Simulation summary

| crystal | symmetry | theory | result |
|---|---|---|---|
| Sc3NiGa3Si2 | P-62m | r2SCAN-L | cell volume V 145.7 Å³; number of atoms in the cell 9; volume per atom 16.19 Å³ |
| B2 AuCs | - | SCAN | conventional cell volume (Z = 1) 77.04 Å³ |
| ZrSiO4 | Ia-3d | GGA-PBEsol | volume of the unit cell 1538 Å³; number of formula units Z 24 |
| BrCl | P-1 | r2SCAN+rVV10 | unit-cell volume 579.4 Å³; number of atoms in the cell 20 |